{"formula": "Hf2TaC2N", "sg": "P-3m1", "xc": "DFT-r2SCAN", "wavenumber of the lowest-lying optical phonon at the Brillouin zone centre (negative if imaginary) [cm-1]": 101.2}
{"formula": "AgIn", "sg": "P3̄m1", "xc": "DFT-PBEsol", "wavenumber of the lowest-lying optical phonon at the Brillouin zone centre (negative if imaginary) [cm-1]": 35.39}
{"formula": "NiAs-type SnCu", "case": "under 6 GPa", "xc": "DFT-r2SCAN", "wavenumber of the lowest-lying optical phonon at the Brillouin zone centre (negative if imaginary) [cm-1]": 125.4}
{"formula": "LiAu₂", "sg": "P3̄m1", "case": "+1.2% biaxial strain parallel to (0001)", "xc": "DFT-PBEsol", "wavenumber of the lowest-lying optical phonon at the Brillouin zone centre (negative if imaginary) [cm-1]": 37.69}
{"formula": "Li₈SrMgB₄O₁₂", "sg": "P2/m", "xc": "MACE-MPA-0 (machine-learned potential)", "wavenumber of the lowest-lying optical phonon at the Brillouin zone centre (negative if imaginary) [cm-1]": 81.57}
{"formula": "Zr2Ag", "sg": "I4/mmm", "case": "+1.5% biaxial strain in the (001) plane", "xc": "EAM (force field)", "remark": "doubtful: it relaxed to a cell whose proportions differ from the given one's by over 8%", "wavenumber of the lowest-lying optical phonon at the Brillouin zone centre (negative if imaginary) [cm-1]": 146.1}
{"formula": "CdHgSe₂", "sg": "P4̄m2", "xc": "PET-OMAD-S (machine-learned potential)", "wavenumber of the lowest-lying optical phonon at the Brillouin zone centre (negative if imaginary) [cm-1]": 25.66}
{"formula": "merenskyite (PdTe₂)", "xc": "SevenNet-0 (machine-learned potential)", "wavenumber of the lowest-lying optical phonon at the Brillouin zone centre (negative if imaginary) [cm-1]": 58.22}
{"formula": "HfTiN2", "sg": "P-6m2", "xc": "MACE-MPA-0 (machine-learned potential)", "wavenumber of the lowest-lying optical phonon at the Brillouin zone centre (negative if imaginary) [cm-1]": 179.7}
{"formula": "β1-Cu3Al", "sg": "Fm-3m", "case": "+0.8% biaxial strain in the (001) plane", "xc": "PET-OMat-S (machine-learned potential)", "wavenumber of the lowest-lying optical phonon at the Brillouin zone centre (negative if imaginary) [cm-1]": 153.1}
{"formula": "MoPd₃", "sg": "I4/mmm", "xc": "DFT-r2SCAN", "wavenumber of the lowest-lying optical phonon at the Brillouin zone centre (negative if imaginary) [cm-1]": 138.3}
{"formula": "L21 ScPd₂Al", "case": "with the lattice vectors of ScPd₂Ga", "xc": "DFT (LDA)", "wavenumber of the lowest-lying optical phonon at the Brillouin zone centre (negative if imaginary) [cm-1]": 105.7}